At the PET-MAD-S 1.6 (machine-learned potential) level, InSbSe2 (C2/m) shows a unit cell volume (Z = 4) of 487.3 Å³.
According to r2SCAN+rVV10, Tl2CdGeSe4 (I-42m, #121) has a conventional cell volume (Z = 2) of 430.7 Å³.
At the DFT (PBEsol) level, ScRh6C2Te2 (Pm, #6) shows a volume of the conventional unit cell (Z = 1) of 165.8 Å³.
At the PET-MAD-S 1.6+D3(BJ) (machine-learned potential) level, HgZn5S4Te2 (R3, #146) shows a unit cell volume (hexagonal axes) of 828.9 Å³ and a number of formula units Z of 3.
According to DFT (PBE), diamond-cubic Ge (Fd-3m, #227) has a cell volume V of 190.8 Å³ and a number of atoms in the cell of 8.
At the DFT (r2SCAN) level, Sc6HfZr (Pmm2, #25) shows a cell volume of 192.6 Å³ and a number of formula units Z of 1.
At the GAM level, Zr2Ir (I4/mcm) shows a unit-cell volume (12 atoms) of 244.9 Å³.
According to DFT (r2SCAN), ordered In0.5GaAl0.5O3 (P2/m, #10) has a volume of the unit cell (80 atoms) of 885.6 Å³ and a volume per atom of 11.07 Å³.